[r2SCAN] Ag3 Al4 (space group R-3m, no. 166): shear modulus = 39.6 GPa, Young's modulus = 105 GPa, Poisson ratio = 0.33, density = 6.22 g/cm³, hydrostatic bulk modulus = 99.4 GPa, universal anisotropy index = 0.47
[r2SCAN] Co2 Ta2 Zn1 (space group P4/mbm, no. 127): shear modulus = 86.8 GPa, Young's modulus = 226 GPa, Poisson ratio = 0.30, density = 12.7 g/cm³, hydrostatic bulk modulus = 191 GPa, universal anisotropy index = 0.40